{"formula": "RbCd(CO₃)F", "sg": "P6̄m2, no. 187", "case": "electrons as charge carriers", "xc": "HSE06+SOC", "max. power factor/τ (T = 300 K) [×10¹⁰ W/(m K² s)]": 2.8, "max. power factor/τ (T = 600 K) [×10¹⁰ W/(m K² s)]": 7.7, "max. power factor/τ (T = 900 K) [×10¹⁰ W/(m K² s)]": 14}
{"formula": "Mg₂WO₅", "sg": "Cmcm, no. 63", "case": "electrons as charge carriers", "xc": "r²SCAN+SOC", "max. power factor/τ (T = 300 K) [×10¹⁰ W/(m K² s)]": 5.4, "max. power factor/τ (T = 600 K) [×10¹⁰ W/(m K² s)]": 12, "max. power factor/τ (T = 900 K) [×10¹⁰ W/(m K² s)]": 20}
{"formula": "tetragonal copper cadmium germanium selenide", "case": "electrons as charge carriers", "xc": "r²SCAN+SOC", "remark": "The undoped crystal's own electrons and holes change the coefficient by 10 μV/K or more up to 10¹⁸ per cm³ at 600 K and up to 10¹⁹ at 900 K, and the second set's often at heavier doping and lower temperature too. Those values hang on the gap, and on giving electrons and holes the same relaxation time. r2SCAN usually makes a gap too narrow. HSE06 gives these bands a gap of 0.82 eV", "max. power factor/τ (T = 300 K) [×10¹⁰ W/(m K² s)]": 1.7, "max. power factor/τ (T = 600 K) [×10¹⁰ W/(m K² s)]": 7.1, "max. power factor/τ (T = 900 K) [×10¹⁰ W/(m K² s)]": 15}
{"formula": "ZrSnS₃", "sg": "Pnma, no. 62", "case": "electrons as charge carriers", "xc": "HSE06+SOC", "max. power factor/τ (T = 300 K) [×10¹⁰ W/(m K² s)]": 14, "max. power factor/τ (T = 600 K) [×10¹⁰ W/(m K² s)]": 27, "max. power factor/τ (T = 900 K) [×10¹⁰ W/(m K² s)]": 41}
{"formula": "Ba₅Ti₂N₆", "sg": "P1̄, no. 2", "case": "electrons as charge carriers", "xc": "r²SCAN+SOC", "max. power factor/τ (T = 300 K) [×10¹⁰ W/(m K² s)]": 4.5, "max. power factor/τ (T = 600 K) [×10¹⁰ W/(m K² s)]": 11, "max. power factor/τ (T = 900 K) [×10¹⁰ W/(m K² s)]": 16}
{"formula": "KLaSi(CN₂)₄", "sg": "P2₁2₁2, no. 18", "case": "electrons as charge carriers", "xc": "r²SCAN+SOC", "max. power factor/τ (T = 300 K) [×10¹⁰ W/(m K² s)]": 9.3, "max. power factor/τ (T = 600 K) [×10¹⁰ W/(m K² s)]": 8.0, "max. power factor/τ (T = 900 K) [×10¹⁰ W/(m K² s)]": 6.6}
{"formula": "strontium hydride chloride", "sg": "P4/nmm, no. 129", "case": "valence-band holes", "xc": "r²SCAN+SOC", "remark": "The holes are so heavy that they may hop rather than move in bands, which the calculation assumes", "max. power factor/τ (T = 300 K) [×10¹⁰ W/(m K² s)]": 13, "max. power factor/τ (T = 600 K) [×10¹⁰ W/(m K² s)]": 20, "max. power factor/τ (T = 900 K) [×10¹⁰ W/(m K² s)]": 24}
{"formula": "Sr₃CaHf₄O₁₂", "sg": "Pm, no. 6", "case": "electrons as charge carriers", "xc": "r²SCAN+SOC", "max. power factor/τ (T = 300 K) [×10¹⁰ W/(m K² s)]": 7.4, "max. power factor/τ (T = 600 K) [×10¹⁰ W/(m K² s)]": 28, "max. power factor/τ (T = 900 K) [×10¹⁰ W/(m K² s)]": 53}